DFT results

| formula | space group | case | expt. | theory | remark | result |
|---|---|---|---|---|---|---|
| triclinic RbBa$_2$CrCl$_8$ | P$\bar{1}$ | - | - | HSE | - | theoretical bandgap energy 3.46 eV |
| AgW(PO4)2 | C2/m | - | - | r²SCAN+U | - | theoretical smallest direct band-gap energy E$_g$,dir 1.66 eV; theoretical E$_{gap}$ with SO coupling 1.49 eV |
| triclinic F6RuSr | P-1 | - | - | r²SCAN | - | band gap pressure coefficient -8.2 meV/GPa; theoretical dE_g/d ln V 0.42 eV; theoretical volume deformation potential of the minimum direct band gap 0.13 eV; log-log slope of magnetic moment versus volume 0.01; bulk modulus 51.0 GPa |
| monoclinic CoF$_3$ | C2/c | - | - | r²SCAN+U and HSE06 | - | low-frequency dielectric constant 8.4 |
| Li3BiTe4 | I4/mmm | - | - | HSE | doubtful: it includes the strain energy of another functional's geometry | E$_f$ -0.49 eV atom⁻¹ |
| (01$\bar{1}$2)-oriented rhombohedral Ti$_3$Ru$_4$Zn surface | R$\bar{3}$m | 2 Ru termination above 2 Ti | - | r²SCAN | - | vacuum work function 3.94 eV |
| Mg4CuZn2 | R-3m | - | - | r²SCAN | - | ⟨q$_{Bader}$⟩(Mg) 1.47 e; ⟨q$_{Bader}$⟩(Cu) -1.52 e; ⟨q$_{Bader}$⟩(Zn) -2.18 e |
| monoclinic ScInS$_3$ | P2$_1$/m | at a temperature of 300 K | - | r²SCAN+rVV10 | - | phonon frequency at which cumulative κ$_{lat}$ reaches 50% of the total 43 1/cm; phonon frequency at which cumulative κ$_{lat}$ reaches 90% of the total 191 1/cm |
| monoclinic Ba$_3$RhAg | P2$_1$/m | - | - | r²SCAN | - | Ba 5d projected DOS at the Fermi level (states/eV per Ba atom) 0.60; Rh 4d projected DOS at the Fermi level (states/eV per Rh atom) 0.58; Ag 4d projected DOS at the Fermi level (states/eV per Ag atom) 0.019 |
| cubic boron nitride (110) on monoclinic copper germanium sulfide (010) | - | - | - | r²SCAN+rVV10 | - | work of separation per unit area 1.02 J m-2; shortest nearest-neighbor distance across the interface 1.98 angstrom; interface dipole 0.05 eV |
| orthorhombic ReRh$_2$ | Cmcm | (010)-plane biaxial strain: +2% | - | r²SCAN | - | lowest Γ-point phonon frequency excluding acoustic modes (imaginary reported as negative) 100.6 1/cm |
| orthorhombic Ca$_2$MnP$_2$ | Ibam | - | - | r²SCAN | - | average Bader volume per Ca atom 14.4 Å3; average Bader volume per Mn atom 12.9 Å3; average Bader volume per P atom 34.5 Å3 |
| NaCl-type RbI | - | - | band gap 6.3 eV (rock salt, mostly low-temperature values) | HSE | - | theoretical bandgap energy 4.93 eV |
| wurtzite MgTe | - | +3% [11$\bar{2}$0]/[0001] shear strain | unstrained MgTe (β, wurtzite, P63mc): band gap 3.49 eV (direct) | HSE | - | theoretical bandgap energy 3.24 eV |
| hexagonal TiPtGa | P6$_3$/mmc | - | - | MS-B86bl | - | electronic density of states near the Fermi level (within about 0.2 eV) 0.572 states/eV per atom |
| (100)-oriented tetragonal TaIrNiZn surface | I$\bar{4}$m2 | thickness t = 7.8 Å | - | DFT-LDA | doubtful: it includes the strain energy of another functional's geometry | surface energy 2.74 J m-2 |
| monoclinic Eu$_2$GeS$_4$ | P2$_1$/m | - | - | HSE | - | theoretical bandgap energy 1.92 eV |
| tetragonal SrZnF$_4$(112) with a cubic calcium fluoride (111) overlayer | - | - | - | r²SCAN+rVV10 with HSE06 band edges | - | band offset VBM(CaF$_2$) − VBM(SrZnF$_4$) 0.0295 eV; band offset CBM(CaF$_2$) − CBM(SrZnF$_4$) 1.87 eV |
| CuAu-I-type Ga$_2$SbAs | - | As interstitial (As$_\text{i}$) | - | r²SCAN+rVV10 with HSE06 band edges | - | no. of unpaired electrons for defect charge 0 1; no. of unpaired electrons for defect charge -1 0.00 |
| MgPdPt2 | P4/mmm | - | - | r²SCAN | - | shear modulus of elasticity 64.2 GPa; elastic modulus 172 GPa; Poisson's coefficient ν 0.34; D$_{calc}$ 14.3 g/cm^3; bulk modulus 182 GPa; universal anisotropic index 0.77 |
| monoclinic MnFeCo$_2$Pd$_6$ | P2$_1$/m | lattice fixed to that of MnFeCo$_2$Ni$_6$ | - | HISS | - | theoretical bandgap energy 0.00 eV |
| rhombohedral CdHfAs$_2$ | R$\bar{3}$m | lattice fixed to that of MgHfAs$_2$ | - | r²SCAN | - | lowest Γ-point phonon frequency excluding acoustic modes (imaginary reported as negative) 74.68 1/cm |
| trigonal Hf$_3$SSe$_2$Te$_3$ | P3m1 | - | - | r²SCAN+D3(BJ) | - | electronic density of states near the Fermi level (within about 0.2 eV) 0.157 states/eV per atom |
| orthorhombic Ge$_3$SiO$_8$ | Immm | temperature: 300 | - | Boltzmann equation in r²SCAN | - | lattice thermal conductivity (κ$_{xx}$ + κ$_{yy}$ + κ$_{zz}$)/3 at room temperature (r2SCAN, BTE) 36.29 W/mK; lowest directional κ$_L$ at room temperature (r2SCAN) 31.8 W/mK; ratio of maximum to minimum directional lattice thermal conductivity at room temperature from the Boltzmann transport equation with the r2SCAN functional 1.38; ⟨Γ/ω⟩ (phonon BTE, r2SCAN, 300 K) 0.83 %; relative coherence contribution to the lattice thermal conductivity at room temperature (BTE, r2SCAN) 1.40 % |
| tetragonal InAlSb$_2$ | I$\bar{4}$2d | Mg incorporated on the In sublattice (Mg$_\text{In}$) | - | HSE | - | E(−/0) - E$_{VBM}$ 0.03 eV; E$_{CBM}$ - E(−/0) 1.30 eV |
| monoclinic TiS$_3$ | P2$_1$/m | P incorporated on the S sublattice (P$_\text{S}$), 2e (0.03, 0.25, 0.82), under optimal growth conditions for forming this defect | - | r²SCAN+rVV10 with HSE06 band edges | - | defect formation energy at the valence band maximum (q = +3) 1.49 eV; defect formation energy at the valence band maximum (q = +2) 1.86 eV; defect formation energy at the valence band maximum (q = +1) 1.79 eV; defect formation energy at the valence band maximum (q = 0) 2.07 eV; defect formation energy at the valence band maximum (q = -1) 2.59 eV |
| P-3m1 Ag2BaS2(10-11) on I-42d CdSiAs2(110) | - | - | - | r²SCAN+rVV10 with HSE06 band edges | - | band offset VBM(Ag$_2$BaS$_2$) − VBM(CdSiAs$_2$) -0.332 eV; band offset CBM(Ag$_2$BaS$_2$) − CBM(CdSiAs$_2$) 0.201 eV |
| tetragonal HfMn$_4$Pt$_{15}$ | P4/mmm | - | - | r²SCAN | - | density of states at the Fermi level with spin-orbit coupling 0.73 per eV per atom; cohesive energy with SOC 5.43 eV atom⁻¹ |
| orthorhombic Sc$_2$Rh$_5$In | Pbam | - | - | r²SCAN | - | lightness (L*) 78; CIELAB a* -2; CIELAB b* (+ yellow, − blue) -4; chroma C* 4 |
| monoclinic Pd$_3$PtSb | C2/m | - | - | r²SCAN | - | lightness (L*) 79; CIELAB a* 0.00; CIELAB b* (+ yellow, − blue) 5; chroma C* 5 |
| BaNi2N4 | Cmmm | - | - | r²SCAN | - | wavelength of the reflectance dip 450 nm; reflectivity at the dip wavelength 31 % |
| triclinic C$_{11}$H$_{15}$N$_3$O$_3$ | P$\bar{1}$ | - | - | r²SCAN+rVV10 | - | effective mass of electrons (7° from the normal to the a–c plane) 1.4 m_0; electron effective mass m$_e$* along the a direction 7.6 m_0 |